Simulation summary

We ran r2SCAN on CN₂O₂Y₂ (P6₃/mmc) (at 300 K) and found that its frequency below which heat is carried in 100 nm grains (50%) is 113 cm-1 and its frequency below which heat is carried in 100 nm grains (90%) is 205 cm-1.